{"formula": "CsK2Ac3Te6", "sg": "C2/m", "xc": "r2SCAN meta-GGA", "mean nearest-neighbour (NN) distance of cesium for a coordination number of 6 [Å]": 3.746, "mean nearest-neighbour (NN) distance of potassium for a coordination number of 6 [Å]": 3.691}